Computed values

## Li2PbCeCl8 (space group P-1)
r2SCAN+rVV10 results
electron density of states mass: 36 m_e
effective density of conduction states at 300 K: 5.5e+21 per cm³
distance to the next conduction band: 0.14 eV
hole mass: 4.2 m_e
hole density of states mass: 6.0 m_e
effective density of valence states at 300 K: 3.7e+20 per cm³

## FrAsSe3 (space group P2_1)
r2SCAN+rVV10 results
electron density of states mass: 1.3 m_e
effective density of conduction states at 300 K: 3.6e+19 per cm³
distance to the next conduction band: 0.30 eV
hole mass: 2.5 m_e
hole density of states mass: 3.6 m_e
effective density of valence states at 300 K: 1.7e+20 per cm³

## gold(II) fluoride (AuF2) (space group Immm)
r2SCAN+rVV10 results
electron density of states mass: 5.0 m_e
effective density of conduction states at 300 K: 2.8e+20 per cm³
distance to the next conduction band of its spin: 2.67 eV
hole mass: 4.3 m_e
hole density of states mass: 8.6 m_e
effective density of valence states at 300 K: 6.4e+20 per cm³

## Cs2ZnS2 (space group Ibam)
r2SCAN+rVV10 results
electron density of states mass: 0.29 m_e
effective density of conduction states at 300 K: 4e+18 per cm³
distance to the next conduction band: 0.83 eV
hole mass: 2.9 m_e
hole density of states mass: 6.3 m_e
effective density of valence states at 300 K: 3.9e+20 per cm³